Simulation summary

Formula, Symmetry, Theory, Result
Ag4Ga4S6TeSe, #1, PET-MAD-S 1.6 (machine-learned potential), conventional cell volume 366.4 Å³; number of atoms in the cell 16; volume per atom 22.90 Å³
Sr2Pd2Ga, #43, PET-OMAD-S (machine-learned potential), conventional cell volume (Z = 8) 936.3 Å³
LiHg2InTe4, #121, r2SCAN+rVV10, conventional cell volume (Z = 2) 537.8 Å³
Sr2MnWO6, P21/c, DFT (PBEsol), conventional cell volume 251.2 Å³; number of atoms in the cell 20; volume per atom 12.56 Å³
NiRh9Ir2, P4/mmm, DFT (r2SCAN), conventional cell volume (12 atoms) 163.1 Å³
ScInAlGaN4, P2/m, WC, conventional cell volume 84.38 Å³; number of formula units Z 1; volume per atom 10.55 Å³
HfNi2Be2, I4/mmm, DFT (r2SCAN), conventional cell volume (Z = 2) 114.9 Å³
Rb2Na2BaSb2, #166, r2SCAN+rVV10, conventional cell volume (hexagonal axes) 776.8 Å³; number of atoms in the cell 21; volume per atom 36.99 Å³
B1 GaSb, -, DFT (PBEsol), conventional cell volume 185.0 Å³; number of formula units Z 4; volume per atom 23.13 Å³
Al5P3Sb2, #44, DFT (PBEsol), conventional cell volume 470.9 Å³; number of formula units Z 2
CaVSiO5, C2/c, hybrid DFT (HSE06), conventional cell volume 358.4 Å³; number of formula units Z 4
wurtzite AlN, -, PBEsol+D3(BJ), conventional cell volume 41.39 Å³; number of atoms in the cell 4